| crystal | symmetry | theory | result |
|---|---|---|---|
| NiAs-type CrTe | P63/mmc | SevenNet-l3i5 (machine-learned potential) | unit cell volume 93.25 Å³; number of formula units Z 2 |
| Co3PbC (cobalt lead carbide) | No. 221 | PBEsol | unit cell volume (5 atoms) 57.05 Å³ |
| ScLaSi2 (scandium lanthanum silicide) | No. 38 | HSE12 | unit cell volume 176.8 Å³; number of atoms in the cell 8; volume per atom 22.10 Å³ |
| Sm2NbVO8 (samarium niobium vanadium oxide) | No. 82 | SevenNet-0 (machine-learned potential) | unit cell volume (24 atoms) 316.6 Å³ |
| LuYBi2 | C2/m | PBEsol | unit cell volume (Z = 2) 236.7 Å³ |
| CuAl3O5 (copper aluminum oxide) | No. 11 | r2SCAN | unit cell volume 349.2 Å³; number of atoms in the cell 36 |
| 4Hb-TaS2 | - | HSE06+D3(BJ) | unit cell volume 214.0 Å³; number of atoms in the cell 12 |
| TlCuSe (thallium copper selenide) | No. 129 | r2SCAN+rVV10 | unit cell volume (6 atoms) 133.9 Å³; volume per atom 22.31 Å³ |
| Ge3Si | Imm2 | r2SCAN | unit cell volume 352.7 Å³; number of atoms in the cell 16 |
| Li2HgSe (lithium mercury selenide) | No. 225 | vdW-DF | unit cell volume (Z = 4) 322.0 Å³; volume per atom 20.12 Å³ |
| VWIrAu intermetallic | No. 47 | HSE06 | unit cell volume 58.69 Å³; number of formula units Z 1 |
| RuCu3Al6 intermetallic | No. 156 | PBEsol | unit cell volume (Z = 1) 147.7 Å³ |
| ThNi2H2 (thorium nickel hydride) | No. 191 | r2SCAN+rVV10 | unit cell volume (5 atoms) 55.85 Å³; volume per atom 11.17 Å³ |
| Mg3HgZn3S7 (magnesium mercury zinc sulfide) | No. 160 | r2SCAN | unit cell volume (hexagonal axes, 42 atoms) 911.0 Å³ |
| Ti2RuO6 | P42/mnm | r2SCAN | unit cell volume (Z = 2) 189.5 Å³ |
| Sn5S3Se2 | No. 12 | PBEsol | unit cell volume 493.7 Å³; number of formula units Z 2 |
| Ti2Rh6B (titanium rhodium boride) | No. 225 | r2SCAN | unit cell volume 481.0 Å³; number of atoms in the cell 36 |
| Zr5CoAl3 | P63/mcm | PBE | unit cell volume (18 atoms) 352.6 Å³; volume per atom 19.59 Å³ |
| MnFe3In2 | Cmmm | r2SCAN | unit cell volume (Z = 2) 184.3 Å³ |
| B3 BeSe | - | PBE | unit cell volume (8 atoms) 139.5 Å³ |
| CsFe2O4 (cesium iron oxide) | No. 2 | r2SCAN+U | unit cell volume (14 atoms) 216.4 Å³ |
| AgCu intermetallic | No. 129 | PET-OMAD-S (machine-learned potential) | unit cell volume (Z = 2) 56.06 Å³; volume per atom 14.01 Å³ |
| Be2Zn3STe4 | No. 160 | r2SCAN | unit cell volume (hexagonal axes, Z = 3) 737.6 Å³ |
| ZrCu2Cd intermetallic | No. 225 | r2SCAN | unit cell volume (16 atoms) 256.2 Å³ |
| δ1-MoN | - | r2SCAN | unit cell volume (2 atoms) 20.24 Å³ |
| Hg2OI | C2/c | PBE+D3(BJ) | unit cell volume (32 atoms) 829.7 Å³ |
| zincblende SiGe | - | LDA | unit cell volume (8 atoms) 166.0 Å³ |
| AlB2-type MgB2 | No. 191 | LDA | unit cell volume 28.06 Å³; number of atoms in the cell 3; volume per atom 9.353 Å³ |
| AgCu2Sn4 intermetallic | No. 166 | HISS | unit cell volume (hexagonal axes, Z = 3) 449.5 Å³ |
| BaSn2 intermetallic | No. 164 | r2SCAN+rVV10 | unit cell volume 105.8 Å³; number of atoms in the cell 3; volume per atom 35.26 Å³ |
| ZrTaReMoS8 | Pmm2 | rVV10 | unit cell volume 236.7 Å³; number of atoms in the cell 12; volume per atom 19.72 Å³ |
| PdTe (palladium telluride) | No. 225 | HSE06 | unit cell volume 170.0 Å³; number of formula units Z 4; volume per atom 21.25 Å³ |